First-principles data

mercuric bromide (HgBr2) (P3m1); r2SCAN+rVV10; conventional cell volume (9 atoms) 264.1 Å³
Sc4IrAl (F-43m); r2SCAN; conventional cell volume 2014 Å³; number of formula units Z 16
AcPaS4 (P4/mmm); r2SCAN+rVV10; conventional cell volume 149.6 Å³; number of formula units Z 1; volume per atom 24.93 Å³
Ru2MoAl (Fm-3m); r2SCAN; conventional cell volume (Z = 4) 225.0 Å³
Sc4GeSe2O (P2/m); r2SCAN; conventional cell volume (Z = 1) 145.6 Å³
iron (Fe) (Im-3m); PBEsol; conventional cell volume 21.65 Å³; number of atoms in the cell 2; volume per atom 10.83 Å³
TiCu (C2/m); SevenNet-0 (machine-learned potential); conventional cell volume 293.4 Å³; number of formula units Z 10; volume per atom 14.67 Å³
MgAl2 (P-3m1); PBEsol; conventional cell volume (3 atoms) 54.27 Å³
ordered Sn0.5Ge0.5Si2N4 (I-4); r2SCAN; conventional cell volume (28 atoms) 298.6 Å³
zinc aluminate spinel (Fd-3m); PBEsol, at 300 K with vibrations, on the crystal relaxed again in that; conventional cell volume 535.9 Å³; number of formula units Z 8
Ba3SrCu4O8 (Cm); PBEsol; conventional cell volume 503.4 Å³; number of formula units Z 2
Ag3Br4Cl (Cm); PET-OMat-S (machine-learned potential); conventional cell volume 482.2 Å³; number of formula units Z 2
Nd14Bi6O15 (P-4m2); r2SCAN+rVV10; conventional cell volume (Z = 1) 751.8 Å³; volume per atom 21.48 Å³
ErMnSn2 (Pbam); r2SCAN; conventional cell volume (Z = 12) 1084 Å³; volume per atom 22.59 Å³
Cs2SN2 (R-3m); AM05; conventional cell volume (hexagonal axes, Z = 3) 428.8 Å³; volume per atom 28.59 Å³
ScHfCo2 (Fm-3m); PET-OMat-S (machine-learned potential); conventional cell volume 248.0 Å³; number of atoms in the cell 16; volume per atom 15.50 Å³
ScY2AlO6 (Cm); PBE; conventional cell volume 283.1 Å³; number of atoms in the cell 20; volume per atom 14.16 Å³
MnGa (Pm-3m); HISS; conventional cell volume 34.01 Å³; number of atoms in the cell 2
demicheleite-(Br) (bismuth sulfobromide); optB86b-vdW; conventional cell volume (Z = 4) 327.4 Å³
CdZn5SSe5 (Cm); PBEsol; conventional cell volume 544.5 Å³; number of atoms in the cell 24
InAlGeO5 (Pbam); r2SCAN; conventional cell volume 327.4 Å³; number of formula units Z 4
Mg2ZrRh (P4mm); r2SCAN; conventional cell volume 78.16 Å³; number of formula units Z 1; volume per atom 19.54 Å³
TiMnRhSn (F-43m); vdW-DF3-opt1; conventional cell volume (Z = 4) 233.0 Å³; volume per atom 14.56 Å³
willemite-II silicon nitride; GFN1-xTB (tight binding); conventional cell volume (28 atoms) 291.9 Å³; volume per atom 10.43 Å³